{"formula": "Sr2ZnGe2O7", "sg": "P-421m, No. 113", "case": "holes", "xc": "HSE06+SOC", "remark": "The holes are so heavy that they may hop rather than move in bands, which the calculation assumes", "thermopower at 900 K for a doping level of 1e+18 cm⁻³ [μV/K]": 863, "thermopower at 900 K for a doping level of 1e+19 cm⁻³ [μV/K]": 665, "thermopower at 900 K for a doping level of 1e+20 cm⁻³ [μV/K]": 467, "thermopower at 900 K for a doping level of 1e+21 cm⁻³ [μV/K]": 269}
{"formula": "KAgF4", "sg": "I4/mcm, No. 140", "case": "holes", "xc": "HSE06+SOC", "thermopower at 900 K for a doping level of 1e+18 cm⁻³ [μV/K]": 846, "thermopower at 900 K for a doping level of 1e+19 cm⁻³ [μV/K]": 648, "thermopower at 900 K for a doping level of 1e+20 cm⁻³ [μV/K]": 450, "thermopower at 900 K for a doping level of 1e+21 cm⁻³ [μV/K]": 252}